Calculated properties

* SnHfCa2O6 [P21/c], hole transport: r2SCAN+SOC 600 K Seebeck coefficient when doped to 1e+18 carriers per cubic centimeter 860 μV K⁻¹, 600 K Seebeck coefficient when doped to 1e+19 carriers per cubic centimeter 662 μV K⁻¹, 600 K Seebeck coefficient when doped to 1e+20 carriers per cubic centimeter 464 μV K⁻¹, 600 K Seebeck coefficient when doped to 1e+21 carriers per cubic centimeter 268 μV K⁻¹
* Sr7H12Cl2 [P-6], electrons: r2SCAN+SOC 600 K Seebeck coefficient when doped to 1e+18 carriers per cubic centimeter -787 μV K⁻¹, 600 K Seebeck coefficient when doped to 1e+19 carriers per cubic centimeter -588 μV K⁻¹, 600 K Seebeck coefficient when doped to 1e+20 carriers per cubic centimeter -390 μV K⁻¹, 600 K Seebeck coefficient when doped to 1e+21 carriers per cubic centimeter -193 μV K⁻¹
* HoAsO4 [I41/amd], electrons: r2SCAN+SOC 600 K Seebeck coefficient when doped to 1e+18 carriers per cubic centimeter -483 μV K⁻¹, 600 K Seebeck coefficient when doped to 1e+19 carriers per cubic centimeter -288 μV K⁻¹, 600 K Seebeck coefficient when doped to 1e+20 carriers per cubic centimeter -118 μV K⁻¹
* triclinic Sn2P2O7, hole transport: HSE06+SOC (remark: The holes are so heavy that they may hop rather than move in bands, which the calculation assumes) 600 K Seebeck coefficient when doped to 1e+18 carriers per cubic centimeter 723 μV K⁻¹, 600 K Seebeck coefficient when doped to 1e+19 carriers per cubic centimeter 524 μV K⁻¹, 600 K Seebeck coefficient when doped to 1e+20 carriers per cubic centimeter 326 μV K⁻¹, 600 K Seebeck coefficient when doped to 1e+21 carriers per cubic centimeter 128 μV K⁻¹
* GeS2 [P42/nmc], electrons in the conduction band: HSE06+SOC 600 K Seebeck coefficient when doped to 1e+18 carriers per cubic centimeter -417 μV K⁻¹, 600 K Seebeck coefficient when doped to 1e+19 carriers per cubic centimeter -230 μV K⁻¹, 600 K Seebeck coefficient when doped to 1e+20 carriers per cubic centimeter -125 μV K⁻¹, 600 K Seebeck coefficient when doped to 1e+21 carriers per cubic centimeter -97 μV K⁻¹
* Li4Sr3Sb4 [Immm], electrons: HSE06+SOC 600 K Seebeck coefficient when doped to 1e+18 carriers per cubic centimeter -10 μV K⁻¹, 600 K Seebeck coefficient when doped to 1e+19 carriers per cubic centimeter -14 μV K⁻¹, 600 K Seebeck coefficient when doped to 1e+20 carriers per cubic centimeter -49 μV K⁻¹, 600 K Seebeck coefficient when doped to 1e+21 carriers per cubic centimeter -25 μV K⁻¹
* ZrCuKS3 [Cmcm], hole transport: r2SCAN+SOC (remark: The undoped crystal's own electrons and holes change the coefficient by 10 μV/K or more up to 10¹⁹ per cm³ at 900 K, and the second set's often at heavier doping and lower temperature too. Those values hang on the gap, and on giving electrons and holes the same relaxation time. r2SCAN usually makes a gap too narrow. HSE06 gives these bands a gap of 1.49 eV) 600 K Seebeck coefficient when doped to 1e+18 carriers per cubic centimeter 596 μV K⁻¹, 600 K Seebeck coefficient when doped to 1e+19 carriers per cubic centimeter 402 μV K⁻¹, 600 K Seebeck coefficient when doped to 1e+20 carriers per cubic centimeter 207 μV K⁻¹, 600 K Seebeck coefficient when doped to 1e+21 carriers per cubic centimeter 55 μV K⁻¹
* PdSe2 [C2/c], holes: r2SCAN+SOC (remark: The undoped crystal's own electrons and holes change the coefficient by 10 μV/K or more up to 10¹⁹ per cm³ at 300 K, up to 10²⁰ at 600 K and up to 10²¹ at 900 K, and the second set's often at heavier doping and lower temperature too. Those values, of which some even have their sign reversed, hang on the gap, and on giving electrons and holes the same relaxation time. r2SCAN usually makes a gap too narrow. HSE06 gives these bands a gap of 0.71 eV) 600 K Seebeck coefficient when doped to 1e+18 carriers per cubic centimeter -90 μV K⁻¹, 600 K Seebeck coefficient when doped to 1e+19 carriers per cubic centimeter -62 μV K⁻¹, 600 K Seebeck coefficient when doped to 1e+20 carriers per cubic centimeter 175 μV K⁻¹, 600 K Seebeck coefficient when doped to 1e+21 carriers per cubic centimeter 153 μV K⁻¹